DFT results

According to DFT (r2SCAN), RhMo<sub>3</sub>Ta<sub>4</sub> (Pmmm, No. 47) has an absorptive part of the interband relative permittivity at 0.5 eV of 76, an absorptive part of the interband relative permittivity at 0.75 eV of 48, an absorptive part of the interband relative permittivity at 1 eV of 41, an absorptive part of the interband relative permittivity at 1.25 eV of 41, an absorptive part of the interband relative permittivity at 1.5 eV of 37 and an absorptive part of the interband relative permittivity at 2 eV of 35.

At the r2SCAN + spin-orbit coupling level, Cr<sub>2</sub>Na<sub>2</sub>SbS<sub>6</sub> (C2/m, No. 12) shows a magnetic anisotropy constant K of 0.0068 MJ/m³, a magnetocrystalline anisotropy (MCA) of 0.0048 meV per magnetic atom and a spin magnetization μ₀M of 0.26 T.

According to HSE06 + spin-orbit coupling, holes in Rb2PtH4 (P42/mnm) (remark: The holes are so heavy that they may hop rather than move in bands, which the calculation assumes) has a highest power factor normalised by the relaxation time at 300 K of 5.7 ×10¹⁰ W/(m K² s), a highest power factor normalised by the relaxation time at 600 K of 4.4 ×10¹⁰ W/(m K² s) and a highest power factor normalised by the relaxation time at 900 K of 3.4 ×10¹⁰ W/(m K² s).

According to DFT (r2SCAN), AlZn<sub>2</sub>Ta (P4/mmm, No. 123) has a N_5d(E<sub>F</sub>) of Ta in states/(eV·Ta atom) of 0.53, a N_3d(E<sub>F</sub>) of Zn in states/(eV·Zn atom) of 0.010 and a N_3p(E<sub>F</sub>) of Al in states/(eV·Al atom) of 0.12.

At the hybrid DFT (HSE06) level, SnCrAuSe<sub>3</sub> (Cmcm, No. 63) shows a calculated bandgap energy of 0.00 eV.

At the DFT (r2SCAN) level, RbZn<sub>2</sub>Se<sub>2</sub>O<sub>7</sub>H (P-1, No. 2) shows an electron effective mass along a direction 17° from [111] of 1.8 mₑ, an electron effective mass along a direction 15° from [11−1] of 2.5 mₑ and an electron effective mass along a direction 13° from [1−10] of 5.9 mₑ.

At the r2SCAN+rVV10 with HSE06 band edges level, the Rb<sub>2</sub>O(111) [Fm-3m]/Ge<sub>2</sub>Sb<sub>2</sub>Te<sub>5</sub>(0001) [P-3m1] interface shows a valence band offset of Rb<sub>2</sub>O with respect to Ge<sub>2</sub>Sb<sub>2</sub>Te<sub>5</sub> of -0.32 eV and a conduction band offset of Rb<sub>2</sub>O with respect to Ge<sub>2</sub>Sb<sub>2</sub>Te<sub>5</sub> of 2.10 eV.

At the hybrid DFT (HSE06) level, C15 LaPt2 (Fd-3m) shows a minimum optical phonon frequency ω<sub>min</sub> at the Γ point (imaginary modes negative) of 55.53 1/cm.

According to DFT (r2SCAN), Ta3WRu2 (Imma) has a mean imaginary dielectric constant ε₂ due to interband transitions at wavelengths of 800 to 2500 nm of 41.

At the DFT (r2SCAN) level, Sr<sub>2</sub>NF (R-3m, No. 166) shows a minimum optical phonon frequency ω<sub>min</sub> at the Γ point (imaginary modes negative) of 108.4 1/cm, an orientation-averaged phonon thermal conductivity at 300 K of 2.591 W/(m K), a κ<sub>L</sub> (⊥ c, 300 K) of 3.237 W/(m K), a κ<sub>ph</sub> ∥ c at 300 K of 1.299 W/(m K) and an isotopically pure lattice thermal conductivity κ<sub>pure</sub> at 300 K, averaged over x, y and z of 2.594 W/(m K).

According to DFT (r2SCAN), NiCo (C2/m, No. 12) has a magnetic polarization J of 1.42 T and a degree of spin polarisation at the Fermi energy of -67 %. As measured, Co0.5Ni0.5 (alloy, Fm-3m) has a saturation moment per atom of 1.14 μB.

According to r2SCAN with HSE06 band edges, Sr on Mg's site in Sr2MgTeO6 (C2/m) has a PL band width W(300 K) for electron capture by the +1 state of 0.78 eV.

According to r2SCAN+rVV10 with HSE06 band edges, a selenium-for-tellurium substitution (SeTe) in Cs<sub>2</sub>Te<sub>3</sub> (Cmc2<sub>1</sub>, No. 36) (Wyckoff site 8b, x = 0.25, y = 0.33, z = 0.85, growth conditions minimizing the defect formation energy) has a formation energy (charge 0, Fermi level at VBM) of 0.06 eV, a formation energy (charge -1, Fermi level at VBM) of 1.61 eV and a formation energy (charge -2, Fermi level at VBM) of 2.75 eV.

According to DFT (r2SCAN), Ti3Ta4W2 (P-1) has a DOS at E<sub>F</sub> of 1.10 per eV per atom.

According to DFT (r2SCAN), AuLi<sub>3</sub>O<sub>3</sub> (P4<sub>2</sub>/mnm, No. 136) has a DOS effective mass m<sub>d</sub>* of the conduction band of 2.8 mₑ, an effective density of states at the conduction band edge at 300 K of 1.2e+20 cm^-3, a ΔE to next CB of 0.00 eV, a m<sub>h</sub> of 2.1 mₑ, a density-of-states mass m<sub>d</sub>* for holes of 3.9 mₑ and an effective density of states in the valence band at 300 K of 1.9e+20 cm^-3.

At the r2SCAN+rVV10 level, Be<sub>4</sub>ZnSe<sub>4</sub>S (P2<sub>1</sub>, No. 4) shows a volume of 17.4 Å³/atom.